DFT results

r2SCAN+rVV10 gives cubic ruthenium aluminide (110)/trigonal strontium metaantimonate (10-11) (remark: this method failed a lab check: work of separation) a work of interfacial separation of 2.02 J/m².
MN12-SX predicts that Al2B4N3P3 (space group C222) (+3% strain along [100], no Poisson relaxation) has a calculated smallest valence-to-conduction band gap at the same k-point of 1.522 eV.
DFT-PBEsol predicts that La2YLuO6 (space group P21/c) has an ε(0) of 37.8.
DFT-r2SCAN predicts that SrIn2Sn2 (space group P-3m1) has a shear modulus of 7.3 GPa, a Young's modulus E of 20.6 GPa, a Poisson coefficient of 0.41, a density of 5.82 g/cm³, a bulk modulus under hydrostatic loading of 37.5 GPa and an elastic anisotropy index Aᵁ of 12.
r2SCAN+U gives SrMn2F6 (space group P-31m) (temp. 300 K) a phonon frequency at 50% of cumulative κ_lat (grain size 100 nm) of 59 cm-1 and a phonon frequency at 90% of cumulative κ_lat (grain size 100 nm) of 174 cm-1.
DFT-r2SCAN predicts that La3Si2O8F (space group C2/c) (temp. 600 K) has a third-order anharmonic force in classically sampled thermal configurations as a percent of the harmonic force of 20, a percentage contribution of four-phonon processes to the scattering of heat-carrying phonons of 17 and a coherence contribution to lattice thermal conductivity in percent of 41.
r2SCAN+rVV10 predicts that Ca2CdBr6 (space group C2/m) has an electron m* (∥ b) of 0.36 m_0, an effective electron mass at 16° to the a* axis of 0.48 m_0 and an electron effective mass at 16° from the c axis of 0.50 m_0.
r2SCAN+rVV10 predicts that C18H36B20Cu2 (space group P-1) has a hole mass along an axis tilted 3° from [111] of 5.5 m_0 and a hole mass along an axis tilted 18° from [1−10] of 46 m_0.
DFT-HSE06 gives KGdTeSe (space group R3m) a calculated smallest valence-to-conduction band separation at the same k-point of 2.19 eV and a calculated Eg (with SOC) of 1.85 eV.
r2SCAN+U+rVV10 predicts that CdI2-type cobalt iodide (temp. 300 K) has a median group velocity of heat-carrying phonons along the direction of lowest thermal conductivity of 1.2 km s⁻¹ and a median relaxation time of heat-carrying phonons along the lowest-κ direction of 29 ps.
r2SCAN+D3(BJ) gives Nb3VO10 (space group Pm) a formation enthalpy of -2.75 eV atom⁻¹.
DFT-r2SCAN gives amorphous Ni69Nb24W7 (remark: a learned potential made the glass) a density of 9.909 g/cm³ and an energy of formation from the elements of -0.059 eV atom⁻¹.
rev-vdW-DF2 gives TiMoReSe6 (space group Cm) a calculated band gap of 0.00 eV.
DFT-r2SCAN gives Sr2BiF2 (space group I4/mmm) a Bi quadrupolar coupling magnitude of 773 MHz, a highest pure quadrupole resonance frequency of bismuth of 129 MHz, a zz component of the F electric-field-gradient tensor in its principal axis system of 0.87 ×10²¹ V/m² and a η of the EFG at F of 0.00.
DFT-HSE06 gives Ag2CdGeTe4 (space group Pc) a calculated band gap of 0.92 eV.
DFT-r2SCAN predicts that Ti4V3Ni5 (space group Amm2) has a V–Ni nearest-neighbor distance of 2.31 angstrom, a Ni–Ni nearest-neighbor distance of 2.35 angstrom, a Ti–Ni nearest-neighbor distance of 2.75 angstrom and a Ti–V nearest-neighbor distance of 2.76 angstrom.